Calculated properties

r²SCAN run on rhombohedral NiAgSn6 (R-3) finished: unit cell volume (hexagonal axes, Z = 3) = 580.6 Å³, volume per atom = 24.19 Å³
HSE run on orthorhombic Al4SiCN4 (Cmc2_1) finished: unit cell volume (40 atoms) = 414.4 Å³
rev-vdW-DF2 run on PtNiS4 (P2/m) finished: cell volume V (Z = 1) = 99.41 Å³
AM05 run on cotunnite-type SrCl2 (Pnma) finished: unit cell volume (12 atoms) = 309.7 Å³
r²SCAN run on CaAu3Al2 (P6/mmm) finished: cell volume = 116.8 Å³, number of formula units Z = 1
r²SCAN+rVV10 run on tetragonal Sn3NbTe5 (I-4) finished: volume of the conventional unit cell (Z = 8) = 2204 Å³
GGA-PBE run on tetragonal hafnium titanate (HfTiO4) (I-4m2) finished: cell volume V (12 atoms) = 156.2 Å³
r²SCAN+rVV10 run on orthorhombic Ba2NiAlN3 (Pca2_1) finished: unit cell volume = 492.8 Å³, number of formula units Z = 4
MACE-MPA-0+D3(BJ) (machine-learned potential) run on rhombohedral CsRbO8BrCl (R3m) finished: volume of the unit cell (hexagonal axes) = 692.5 Å³, number of atoms in the cell = 36
r²SCAN run on cubic Na4BrCl3 (Pm-3m) (remark: doubtful: the differences between the cells may be largely numerical noise or rounding) finished: cell volume V = 183.7 Å³, number of atoms in the cell = 8, volume per atom = 22.96 Å³
r²SCAN run on orthorhombic CaLuNi2Ge4 (Amm2) finished: unit-cell volume = 280.3 Å³, number of formula units Z = 2, volume per atom = 17.52 Å³
PET-OMAD-S (machine-learned potential) run on tetragonal GaAlPN (P-4m2) finished: unit-cell volume = 120.6 Å³, number of formula units Z = 2